First-principles data

At the r2SCAN with hybrid band edges level, the 4H-SiC–amorphous Al2Hf2O7 interface (remark: a learned potential made the glass; this method failed a lab check: barrier for electrons) shows a CBO (insulator minus the semiconductor) of 1.235 eV.